DFT results

TiCrSbO6 in P42nm, no. 102, evaluated at temperature T = 300 K by r2SCAN+U → cubic-to-harmonic force ratio in percent at classical thermal displacements 13, four-phonon percentage of the total scattering rate of heat-carrying phonons 3, off-diagonal contribution to lattice thermal conductivity in percent 2
PdKCsH2 in I4mm, no. 107 by DFT (r2SCAN) → energy above the ground-state hull 28 meV per atom, E_coh 2.35 eV atom⁻¹, density ρ 3.78 g/cm^3
AlSr2Ba in P4mm, no. 99 by DFT (r2SCAN) → shear elastic modulus 11.7 GPa, Young modulus 28.3 GPa, ν 0.21, density ρ 3.08 g/cm^3, bulk modulus B 16.0 GPa, universal elastic anisotropy (A_U) 0.12
Cu2Na2TeO6 in C2/m, no. 12 by DFT (r2SCAN) → square root of the per-axis mean-square displacement (MSD) of Na at 298 K 0.105 Å, square root of the per-axis mean-square displacement (MSD) of Cu at 298 K 0.085 Å, square root of the per-axis mean-square displacement (MSD) of Te at 298 K 0.063 Å, square root of the per-axis mean-square displacement (MSD) of O at 298 K 0.083 Å
AlPd8Mn2 in C2/m, no. 12 by DFT (r2SCAN) → principal component of the electric field gradient at the manganese site -1.31 ×10²¹ V/m², EFG asymmetry (Mn) 0.09, abs(C_Q) for Mn 10.5 MHz, highest ν_NQR(Mn) 3.14 MHz, principal component of the electric field gradient at the aluminum site -0.77 ×10²¹ V/m², EFG asymmetry (Al) 0.57
TaSc4N5 in C2/m, no. 12 by r2SCAN+rVV10 → atomic volume 11.0 Å^3/atom
FrCmSe4 in P4/nbm, no. 125 by r2SCAN+rVV10 → energy above the ground-state hull 0.0 meV per atom, density ρ 7.11 g/cm^3, total magnetic moment 0.00 μB per formula unit, formation energy per atom including spin-orbit coupling -1.295 eV atom⁻¹
RbCsGeI4 in I4mm, no. 107 by r2SCAN+rVV10 shifted to the HSE06 gap → n_o(589 nm) 2.99, refractive index n_c at 589 nm 2.28
InCuPt2 in Cmmm, no. 65 by DFT-PBEsol → resistivity ρ at 300 K 6.4 μΩ cm
VCaCl4 in C2/m, no. 12 by r2SCAN+U+rVV10 → local magnetic moment on V 2.51 Bohr magnetons
Zn3PbSe3Te in R3m, no. 160, fixed CdZn3Se3Te cell by DFT (r2SCAN) → softest optical mode frequency at q = 0 (negative if unstable) -27.55 cm-1
AlCo35Y12B24 in Cmmm, no. 65 by DFT (r2SCAN) (remark: the magnetic order is undecided) → total magnetic moment per atom 0.02 μB per atom
1T-TiSe2 in P-3m1, no. 164 by vdW-DF-cx, Reuss's bound, as under hydrostatic pressure → bulk modulus 37 GPa
Fe2Zn2OTe3 in P-4m2, no. 115 by DFT (r2SCAN) → shear elastic modulus 20.4 GPa, Young modulus 54.8 GPa, ν 0.35, density ρ 5.81 g/cm^3, bulk modulus B 58.9 GPa, universal elastic anisotropy (A_U) 0.24
Ga2Ge2O7 in P21/c by DFT (r2SCAN) → bulk modulus 118 GPa
Au5Sc6 in Immm, no. 71 by DFT (r2SCAN) → shortest Sc–Au bond length 2.85 Å
ScLa3Sr3Te8 in R-3m, no. 166 by r2SCAN+rVV10 → shear elastic modulus 22.7 GPa, Young modulus 57.6 GPa, ν 0.27, density ρ 5.30 g/cm^3, bulk modulus B 41.4 GPa, universal elastic anisotropy (A_U) 1.8
BaK2GeSe4 in I-42m, no. 121 by r2SCAN+rVV10 → principal component of the electric field gradient at the selenium site 36.4 ×10²¹ V/m², EFG asymmetry (Se) 0.12
AmOBr, 2D slab, isotropic in-plane strain of +2.25% by LDA+U+SOC → calculated band gap 2.02 eV
K2HTiF7 in P21/m, Bi substituting for Ti, 1 in 4 by DFT (r2SCAN) → substitution energy E_sub 8.24 eV
OF2 in Imm2, no. 44, (121) surface plane by r2SCAN+rVV10 → surface energy γ 0.09 J/m2
Ba4Te3S in Pmmm, no. 47 by r2SCAN+rVV10 → average on-site force constant of Ba 62 N/m, average on-site force constant of Te 62 N/m, average on-site force constant of S 39 N/m
Sn6PdCa2 in Amm2, no. 38 by DFT (r2SCAN) → C11 75.1 GPa, C12 39.5 GPa, C13 27.4 GPa, C22 89.5 GPa, C23 29.2 GPa, C33 80.8 GPa
Mn3N in P6322, no. 182 by DFT-PBEsol (remark: not the ground state) → atomic volume 9.4 Å^3/atom
Ca15Ge8SiO32 in P1, no. 1, element: Ge by DFT (r2SCAN) → average screening-induced shift of the germanium 3d5/2 level 1.36 eV
NiFeHfSi2 in I-4m2, no. 119, -0.8% strain applied along the [001] axis by DFT-PBEsol → softest optical mode frequency at q = 0 (negative if unstable) 137.7 cm-1
BN in P-6m2, no. 187, +0.5% strain applied along the [0001] axis by r2SCAN+rVV10 → softest optical mode frequency at q = 0 (negative if unstable) 53.43 cm-1
AgLi2NaI4 in I-42m, no. 121, -1.5% strain applied along the [110] axis by DFT-PBEsol → atomic volume 34.8 Å^3/atom
Ag2Pt3Pd3 in C2/m, no. 12 by DFT (r2SCAN) → C11 288 GPa, C12 115 GPa, C13 168 GPa, C22 280 GPa, C23 158 GPa, C33 230 GPa
TaInSr2O6 in C2/m, no. 12, positive charge carriers (holes) by r2SCAN with spin–orbit coupling → peak relaxation-time-normalized power factor at room temperature 28 ×10¹⁰ W/(m K² s), peak relaxation-time-normalized power factor at 600 K 37 ×10¹⁰ W/(m K² s), peak relaxation-time-normalized power factor at 900 K 41 ×10¹⁰ W/(m K² s)
C5H7ClN2O3S in P21/c, no. 14 by r2SCAN+rVV10 → energy above the ground-state hull 218 meV per atom, E_coh 4.52 eV atom⁻¹, density ρ 1.72 g/cm^3
LiGeSe2 in P-1, no. 2 by DFT (r2SCAN) → work of adhesion at the interface with Ag(111) calculated with the r2SCAN functional 0.35 J/m2, interface energy γ_int with the (111) face of silver from r²SCAN 0.72 J/m2, wetting ratio W_ad/2γ with Ag(111) (r²SCAN) 0.19